Simulation summary

We ran r2SCAN meta-GGA on Ag2MgGeO4 (I-4) and found that its isochoric specific heat at 298 K is 0.418 J/(g K).
We ran r2SCAN meta-GGA on MgPt3(SO4)6 (R3) and found that its isochoric specific heat at 298 K is 0.456 J/(g K).